Computed values

CuHPO4 in R-3
functional: r2SCAN
vibrational contribution to the free energy at 50 K: 120 meV/atom
vibrational contribution to the free energy at 100 K: 119 meV/atom
vibrational contribution to the free energy at 200 K: 112 meV/atom
vibrational contribution to the free energy at 298 K: 99 meV/atom
vibrational contribution to the free energy at 600 K: 32 meV/atom
vibrational contribution to the free energy at 1000 K: -107 meV/atom

SrCs$_2$Br$_4$ in Cmce, #64
functional: r2SCAN+U, scaled to measurement
E$_{em}$(Mn²⁺) from r²SCAN+U: 2.15 eV

AgCsS$_3$ in C2/c, #15, (001) surface, 10.3 Å thick film
functional: HSE06
calculated electronic band gap: 2.53 eV

PdNi$_4$Sc$_5$ in P4/mmm, #123
functional: r2SCAN
unscreened intraband plasma energy: 5.99 eV
minimum principal-axis bare plasma energy ħω_p,min: 5.52 eV
lowest bulk plasmon energy: 12.74 eV
quasi-static Q$_{LSPR}$ (−ε$_1$/ε$_2$) at 633 nm: 0.27
solar absorptance of an opaque sample: 40 %
visible light transmittance of a 10 nm film: 51 %